First-principles data

NbO8Ti2V (Pmmm, orthorhombic) by GGA-PBE (remark: another spin order may be lower) -> net moment per formula unit 1.66 μB
Ba4Ir6O19 (I23, cubic) by r²SCAN -> net moment 0.00 μB/formula unit
F6InMoZn (P312, trigonal) by DFT-LDA -> total magnetization 3.00 μB per formula unit
Cu2Y (P6/mmm, hexagonal) by r²SCAN -> magnetic moment 0.00 μB per formula unit
C8CoFeSr6 (P-1, triclinic) by r²SCAN (remark: another spin order may be lower) -> total spin moment per formula unit 1.73 μB
BaPd (P63/mmc, hexagonal) by r²SCAN -> net moment 0.00 μB/formula unit
Cs13Fe17O32 (I-4, tetragonal) by r²SCAN+U -> total spin moment 83.00 μB/formula unit
AsCuS2 (R-3, rhombohedral) by r²SCAN+rVV10 -> magnetic moment per formula unit 0.00 μB
Mn4NO (I41md, tetragonal) by HSE (remark: not the ground state) -> net magnetic moment 14.63 μB/formula unit
KNaGdScS4 (P21/c) by r²SCAN -> net magnetic moment 0.00 μB/formula unit
Fe5Ge (P-3m1, trigonal) by r²SCAN -> total magnetization 12.87 μB per formula unit
Li2O9W2Zn2 (P-3c1, trigonal) by r²SCAN+rVV10 -> magnetic moment 0.00 μB per formula unit